Calculated properties

| formula | space group | system | method | remark | result |
|---|---|---|---|---|---|
| CaB2C2 | I4/mcm | C-on-B antisite defect, growth conditions giving the lowest defect formation energy | r2SCAN with HSE06 band edges | - | formation energy with Fermi level in mid gap 0.14 eV |
| La3GeSe2 | Immm | - | r2SCAN+rVV10 | - | volume 29.1 Å³ per atom |
| BiPtTe | P213 | - | PBEsol + spin-orbit coupling | - | superconducting temperature at other mu star (0.10) 1.9 K; superconducting temperature at other mu star (0.16) 0.80 K |
| La2MoO6 | I41/acd | - | r2SCAN shifted to the HSE06 gap | - | onset of direct absorption at 1 per μm 4.21 eV; calculated onset above band gap 0.20 eV; onset of direct absorption at 10 per μm 4.93 eV; direct absorption at 589 nm 0.00 per μm; efficiency of an ideal solar cell 0.5 μm thick by direct absorption 0.0 % |
| KInTe (001) | Pnma | - | r2SCAN | perhaps lowered by a distortion | surface energy 0.23 J/m² |
| La2Ir2Al (11-1) | C2/c | - | RPBE | on (11−1), nearest to Ir and La | barrier to splitting gaseous N2 in RPBE 0.43 eV; barrier to splitting adsorbed N2 in RPBE 1.13 eV; transition-state energy for splitting N2 in RPBE 0.43 eV |
| La2SiO4Se | Pbcm | substitutional N on the O site, 8e Wyckoff site, (x, y, z) = (0.45, 0.23, 0.62) | r2SCAN with HSE06 band edges | - | unpaired electrons (charge +1) 0.00; unpaired electrons (charge 0) 1; unpaired electrons (charge -1) 0.00 |
| LaEuTe4 | P4mm | - | r2SCAN+rVV10 | - | quadrupole coupling size (Eu) 92.3 MHz; highest NQR line (Eu) 27.7 MHz |
| Na2(SH)I | P21/m | - | r2SCAN | - | gap slope with pressure 163 meV/GPa; calculated gap slope with log volume -3.27 eV; calculated least direct gap slope with log volume -3.27 eV; hydrostatic bulk modulus 20.0 GPa |
| ZnAl2SnO6 | R3 | R3 ordering, 46% unlike pairs | HSE06 | - | lattice constant a 4.987 Å; lattice constant c 13.72 Å; density 5.631 g/cm³; mean distance to the nearest neighbour 1.903 Å |
| Er3BeCrS7 | P63 | - | r2SCAN | - | mean phonon frequency (Er) 99 cm-1; mean phonon frequency (Be) 484 cm-1; mean phonon frequency (Cr) 233 cm-1; mean phonon frequency (S) 252 cm-1 |
| Mg30FeAlO32 | P4/mmm | - | HSE06 | - | sizes of the largest moments within atomic spheres (Fe) 2.68 μB |
| SrGeO3/La0.5Bi0.5AlO3 interface grown on SrGeO3(001) | - | - | a dielectric-dependent hybrid + spin-orbit coupling | - | hole barrier from the first layer into the second -0.462 eV; calculated first layer's gap 2.571 eV; calculated second layer's gap 4.193 eV |
| LaMn3AlN4 | I41/a | - | r2SCAN | - | formation energy -0.97 eV per atom |
| VNO2F6 | C2/m | - | r2SCAN+D3(BJ) | - | formation energy -1.98 eV per atom |
| TlZnGaO4 | R3m | - | r2SCAN | - | energy above hull 41 meV/atom; cohesive energy 4.02 eV/atom; density 7.83 g/cm³; formation energy with spin-orbit coupling -1.464 eV/atom |
| Ca3BiP | Pnma | hole transport | r2SCAN + spin-orbit coupling | The undoped crystal's own electrons and holes change the coefficient by 10 μV/K or more up to 10¹⁸ per cm³ at 900 K, and the second set's often at heavier doping and lower temperature too. Those values hang on the gap, and on giving electrons and holes the same relaxation time. r2SCAN usually makes a gap too narrow | Seebeck coefficient at 900 K (doping 1e+18 per cm³) 609 μV/K; Seebeck coefficient at 900 K (doping 1e+19 per cm³) 426 μV/K; Seebeck coefficient at 900 K (doping 1e+20 per cm³) 241 μV/K; Seebeck coefficient at 900 K (doping 1e+21 per cm³) 85 μV/K |
| Hf2TiPt4Sb4 | I-42m | - | r2SCAN + spin-orbit coupling | The undoped crystal's own electrons and holes change the coefficient by 10 μV/K or more up to 10¹⁸ per cm³ at 900 K, and the second set's often at heavier doping and lower temperature too. Those values hang on the gap, and on giving electrons and holes the same relaxation time. HSE06 gives these bands a gap of 1.19 eV | undoped carriers of each sign (600 K) 1e+16 per cm³; undoped carriers of each sign (900 K) 5.9e+17 per cm³ |
| RbK2LaCl6 | R3 | - | M05 | - | calculated band gap 7.22 eV |
| Cu4Si3O8 | R-3m | - | r2SCAN+U | - | bulk modulus 190 GPa |
| GaAlNAs | P2221 | +1% biaxial strain in the (010) plane | PBEsol | doubtful | resistivity at 300 K 73.8 μΩ cm |
| Tl2LiAgThO4 | Cm | - | r2SCAN | - | lowest optical phonon at the zone centre (negative if imaginary) 43.38 cm⁻¹ |
| Hf2TaZn | P4/mmm | - | r2SCAN | - | states at Fermi level with spin-orbit coupling 0.96 per eV per atom; cohesive energy with spin-orbit coupling 5.32 eV/atom |
| tetragonal double perovskite Sr2GaSbO6 | - | - | r2SCAN | - | mean phonon frequency (Sr) 137 cm-1; mean phonon frequency (Ga) 229 cm-1; mean phonon frequency (Sb) 256 cm-1; mean phonon frequency (O) 407 cm-1 |